Hf3Mn2In in Cmmm | r2SCAN+rVV10 (remark: doubtful: a missing or small moment may come from starting with too little spin, or none) | cell volume V (12 atoms) 208.4 Å³ | volume per atom 17.37 Å³